Calculated properties

crystal & space group & theory & calculated excess of the least direct gap over the band gap by DD-RSH-CAM [eV] \\
\hline
Tl(PF6)Ar2 & Fm-3m & DD-RSH-CAM with spin-orbit coupling & 0.14 \\
tetragonal lead bismuth oxybromide & #123 & DD-RSH-CAM with spin-orbit coupling & 0.19 \\
monoclinic InAlS3 & #9 & DD-RSH-CAM with spin-orbit coupling & 0.00 \\
orthorhombic CaBeC & #62 & DD-RSH-CAM & 0.04 \\
matlockite (lead chloride fluoride) & #129 & DD-RSH-CAM with spin-orbit coupling & 0.12 \\
rhombohedral K4BeSb2 & #166 & DD-RSH-CAM with spin-orbit coupling & 0.00 \\
rhombohedral In2Se2S & #160 & DD-RSH-CAM with spin-orbit coupling & 0.00 \\
monoclinic In2GaAlP4 & #7 & DD-RSH-CAM with spin-orbit coupling & 0.00 \\
tetragonal SrGa2I4 & #139 & DD-RSH-CAM with spin-orbit coupling & 0.00 \\